Simulation summary

compound & space group & theory & result \\
\hline
GeSc & Pnma & r²SCAN & unscreened plasma energy of the conduction electrons 3.73 eV; smallest principal Drude plasma energy ħω_p 2.10 eV; lowest plasmon energy 16.21 eV; solar absorptance of an opaque sample 50 %; VLT (10 nm film) 28 %; width of the energy range where the principal components of Re ε differ in sign 0.24 eV \\
Rh$_{6}$Sb$_{4}$Sr & P$\bar{6}$m2 & r²SCAN & unscreened plasma energy of the conduction electrons 3.01 eV; smallest principal Drude plasma energy ħω_p 2.93 eV; lowest plasmon energy 17.77 eV; solar absorptance of an opaque sample 47 %; VLT (10 nm film) 22 %; width of the energy range where the principal components of Re ε differ in sign 0.00 eV \\
CoInZnZr & F$\bar{4}$3m & r²SCAN & unscreened plasma energy of the conduction electrons 1.99 eV; lowest plasmon energy 14.32 eV; solar absorptance of an opaque sample 46 %; VLT (10 nm film) 24 %; average interband ε₂ between 800 and 2500 nm 34 \\
Al$_{2}$Ga$_{9}$Zn & P4/mmm & r²SCAN & unscreened plasma energy of the conduction electrons 11.37 eV; smallest principal Drude plasma energy ħω_p 11.03 eV; lowest plasmon energy 13.93 eV; quasi-static Q$_{LSPR}$ (−ε$_{1}$/ε$_{2}$) at 633 nm 2.8; solar absorptance of an opaque sample 6 %; VLT (10 nm film) 9 % \\
Ag$_{2}$GaMgSr & Imm2 & r²SCAN & unscreened plasma energy of the conduction electrons 5.47 eV; smallest principal Drude plasma energy ħω_p 4.85 eV; lowest plasmon energy 9.05 eV; quasi-static Q$_{LSPR}$ (−ε$_{1}$/ε$_{2}$) at 633 nm 1.2; solar absorptance of an opaque sample 28 %; VLT (10 nm film) 38 % \\
Ag$_{2}$CaY$_{3}$ & Pmc2$_{1}$ & r²SCAN & unscreened plasma energy of the conduction electrons 2.01 eV; smallest principal Drude plasma energy ħω_p 1.47 eV; lowest plasmon energy 11.13 eV; quasi-static Q$_{LSPR}$ (−ε$_{1}$/ε$_{2}$) at 633 nm 0.26; solar absorptance of an opaque sample 45 %; VLT (10 nm film) 35 % \\
B$_{2}$Ni$_{2}$Sc & I4/mmm & r²SCAN & unscreened plasma energy of the conduction electrons 4.42 eV; smallest principal Drude plasma energy ħω_p 3.93 eV; lowest plasmon energy 8.38 eV; quasi-static Q$_{LSPR}$ (−ε$_{1}$/ε$_{2}$) at 633 nm 0.59; solar absorptance of an opaque sample 35 %; VLT (10 nm film) 29 % \\
Al$_{2}$CuRu & P4/mmm & r²SCAN & unscreened plasma energy of the conduction electrons 5.99 eV; smallest principal Drude plasma energy ħω_p 5.32 eV; lowest plasmon energy 19.38 eV; quasi-static Q$_{LSPR}$ (−ε$_{1}$/ε$_{2}$) at 633 nm 0.45; solar absorptance of an opaque sample 40 %; VLT (10 nm film) 45 % \\
Y8Ge3Se3S & R-3m & r2SCAN+rVV10 & unscreened plasma energy of the conduction electrons 2.32 eV; lowest plasmon energy 15.80 eV; solar absorptance of an opaque sample 59 %; VLT (10 nm film) 42 %; width of the energy range where the principal components of Re ε differ in sign 0.00 eV; average interband ε₂ between 800 and 2500 nm 18 \\
CaGa$_{2}$Pt$_{3}$ & P6/mmm & r²SCAN & unscreened plasma energy of the conduction electrons 5.84 eV; smallest principal Drude plasma energy ħω_p 3.29 eV; lowest plasmon energy 13.54 eV; quasi-static Q$_{LSPR}$ (−ε$_{1}$/ε$_{2}$) at 633 nm 0.69; solar absorptance of an opaque sample 33 % \\
Cu$_{4}$Si$_{2}$Sr & I4/mcm & r²SCAN & unscreened plasma energy of the conduction electrons 5.00 eV; smallest principal Drude plasma energy ħω_p 4.74 eV; lowest plasmon energy 14.53 eV; solar absorptance of an opaque sample 46 %; VLT (10 nm film) 38 %; width of the energy range where the principal components of Re ε differ in sign 0.00 eV \\
Ga$_{2}$GeLa & P4/mmm & r²SCAN & unscreened plasma energy of the conduction electrons 6.82 eV; smallest principal Drude plasma energy ħω_p 6.69 eV; lowest plasmon energy 13.94 eV; quasi-static Q$_{LSPR}$ (−ε$_{1}$/ε$_{2}$) at 633 nm 0.62; solar absorptance of an opaque sample 25 %; VLT (10 nm film) 17 % \\
Au$_{4}$Sb & I4/m & r²SCAN & unscreened plasma energy of the conduction electrons 5.64 eV; quasi-static Q$_{LSPR}$ (−ε$_{1}$/ε$_{2}$) at 633 nm 0.70; solar absorptance of an opaque sample 28 %; VLT (10 nm film) 19 %; width of the energy range where the principal components of Re ε differ in sign 0.00 eV; average interband ε₂ between 800 and 2500 nm 58 \\
Al$_{9}$BaCa$_{2}$ & R$\bar{3}$m & r²SCAN & unscreened plasma energy of the conduction electrons 4.04 eV; smallest principal Drude plasma energy ħω_p 3.97 eV; lowest plasmon energy 12.74 eV; quasi-static Q$_{LSPR}$ (−ε$_{1}$/ε$_{2}$) at 633 nm 0.54; solar absorptance of an opaque sample 30 %; VLT (10 nm film) 19 % \\
Y2Cu7Al3 & P2/m & r²SCAN & unscreened plasma energy of the conduction electrons 4.92 eV; smallest principal Drude plasma energy ħω_p 4.36 eV; lowest plasmon energy 13.95 eV; quasi-static Q$_{LSPR}$ (−ε$_{1}$/ε$_{2}$) at 633 nm 0.93; solar absorptance of an opaque sample 34 %; VLT (10 nm film) 46 % \\
La2Rh4GaP3 & P-4m2 & r²SCAN & unscreened plasma energy of the conduction electrons 3.32 eV; smallest principal Drude plasma energy ħω_p 1.92 eV; lowest plasmon energy 16.25 eV; quasi-static Q$_{LSPR}$ (−ε$_{1}$/ε$_{2}$) at 633 nm 0.02; solar absorptance of an opaque sample 47 %; VLT (10 nm film) 35 % \\
AgMg$_{6}$Pt$_{2}$ & P$\bar{3}$m1 & r²SCAN & unscreened plasma energy of the conduction electrons 6.45 eV; smallest principal Drude plasma energy ħω_p 5.91 eV; lowest plasmon energy 12.71 eV; quasi-static Q$_{LSPR}$ (−ε$_{1}$/ε$_{2}$) at 633 nm 0.70; solar absorptance of an opaque sample 27 %; VLT (10 nm film) 29 % \\
TaNi4P2 & P42/mnm & r²SCAN & unscreened plasma energy of the conduction electrons 2.81 eV; smallest principal Drude plasma energy ħω_p 2.71 eV; lowest plasmon energy 22.48 eV; solar absorptance of an opaque sample 44 %; VLT (10 nm film) 30 %; width of the energy range where the principal components of Re ε differ in sign 0.00 eV \\
Ca2Zn6Si3 & P-62m & r²SCAN & unscreened plasma energy of the conduction electrons 3.14 eV; smallest principal Drude plasma energy ħω_p 2.27 eV; lowest plasmon energy 13.63 eV; interband absorption edge 0.38 eV; solar absorptance of an opaque sample 51 %; VLT (10 nm film) 18 % \\
Y3Ni2Al7 & R-3m & r²SCAN & unscreened plasma energy of the conduction electrons 4.16 eV; smallest principal Drude plasma energy ħω_p 3.32 eV; lowest plasmon energy 15.01 eV; solar absorptance of an opaque sample 44 %; VLT (10 nm film) 20 %; width of the energy range where the principal components of Re ε differ in sign 0.00 eV \\
BaGa$_{4}$Ni & Pmma & r²SCAN & unscreened plasma energy of the conduction electrons 4.12 eV; smallest principal Drude plasma energy ħω_p 3.69 eV; lowest plasmon energy 12.24 eV; solar absorptance of an opaque sample 42 %; VLT (10 nm film) 20 %; width of the energy range where the principal components of Re ε differ in sign 0.00 eV \\
Ag$_{12}$Au$_{3}$In & P4/mmm & r²SCAN & unscreened plasma energy of the conduction electrons 7.42 eV; smallest principal Drude plasma energy ħω_p 7.24 eV; quasi-static Q$_{LSPR}$ (−ε$_{1}$/ε$_{2}$) at 633 nm 3.9; solar absorptance of an opaque sample 12 %; VLT (10 nm film) 48 %; width of the energy range where the principal components of Re ε differ in sign 0.00 eV \\
C$_{2}$GeV$_{4}$ & R$\bar{3}$m & r²SCAN & unscreened plasma energy of the conduction electrons 3.43 eV; smallest principal Drude plasma energy ħω_p 3.03 eV; lowest plasmon energy 19.69 eV; quasi-static Q$_{LSPR}$ (−ε$_{1}$/ε$_{2}$) at 633 nm 0.04; solar absorptance of an opaque sample 42 %; VLT (10 nm film) 19 % \\
In$_{5}$Ir$_{4}$Pt & P4/mmm & r²SCAN & unscreened plasma energy of the conduction electrons 5.90 eV; smallest principal Drude plasma energy ħω_p 5.53 eV; lowest plasmon energy 14.78 eV; quasi-static Q$_{LSPR}$ (−ε$_{1}$/ε$_{2}$) at 633 nm 0.09; solar absorptance of an opaque sample 42 %; VLT (10 nm film) 35 % \\
PrPdIn₂ & I4mm & r²SCAN & unscreened plasma energy of the conduction electrons 1.36 eV; smallest principal Drude plasma energy ħω_p 1.26 eV; lowest plasmon energy 12.04 eV; solar absorptance of an opaque sample 43 %; VLT (10 nm film) 21 %; width of the energy range where the principal components of Re ε differ in sign 0.00 eV \\
Ag5ZnSn & P4/mmm & r²SCAN & unscreened plasma energy of the conduction electrons 7.49 eV; smallest principal Drude plasma energy ħω_p 6.81 eV; quasi-static Q$_{LSPR}$ (−ε$_{1}$/ε$_{2}$) at 633 nm 2.5; solar absorptance of an opaque sample 19 %; VLT (10 nm film) 45 %; width of the energy range where the principal components of Re ε differ in sign 0.00 eV \\
As$_{4}$Rh$_{4}$Sr$_{3}$ & Pmmm & r²SCAN & unscreened plasma energy of the conduction electrons 3.16 eV; smallest principal Drude plasma energy ħω_p 2.33 eV; lowest plasmon energy 14.32 eV; quasi-static Q$_{LSPR}$ (−ε$_{1}$/ε$_{2}$) at 633 nm 0.05; solar absorptance of an opaque sample 46 %; VLT (10 nm film) 33 % \\
Ga$_{6}$In$_{8}$Mg & R$\bar{3}$ & r²SCAN & unscreened plasma energy of the conduction electrons 5.73 eV; lowest plasmon energy 11.90 eV; quasi-static Q$_{LSPR}$ (−ε$_{1}$/ε$_{2}$) at 633 nm 1.0; solar absorptance of an opaque sample 20 %; VLT (10 nm film) 13 %; width of the energy range where the principal components of Re ε differ in sign 0.00 eV \\
Ag$_{3}$Mg$_{9}$Y & C2/m & r²SCAN & unscreened plasma energy of the conduction electrons 4.83 eV; smallest principal Drude plasma energy ħω_p 4.66 eV; lowest plasmon energy 10.48 eV; quasi-static Q$_{LSPR}$ (−ε$_{1}$/ε$_{2}$) at 633 nm 0.61; solar absorptance of an opaque sample 26 %; VLT (10 nm film) 24 % \\
Ti2Ga3Al3 & Pmmm & r²SCAN & unscreened plasma energy of the conduction electrons 5.53 eV; smallest principal Drude plasma energy ħω_p 5.30 eV; lowest plasmon energy 15.72 eV; solar absorptance of an opaque sample 42 %; VLT (10 nm film) 24 %; width of the energy range where the principal components of Re ε differ in sign 0.00 eV \\
Ca3MgZn & Cmcm & r²SCAN & unscreened plasma energy of the conduction electrons 4.47 eV; smallest principal Drude plasma energy ħω_p 4.09 eV; lowest plasmon energy 10.20 eV; quasi-static Q$_{LSPR}$ (−ε$_{1}$/ε$_{2}$) at 633 nm 1.8; solar absorptance of an opaque sample 30 %; VLT (10 nm film) 60 % \\
ScCo6Ge4Si2 & P6/mmm & r²SCAN & unscreened plasma energy of the conduction electrons 3.44 eV; smallest principal Drude plasma energy ħω_p 2.01 eV; lowest plasmon energy 19.92 eV; solar absorptance of an opaque sample 47 %; VLT (10 nm film) 35 %; width of the energy range where the principal components of Re ε differ in sign 0.24 eV \\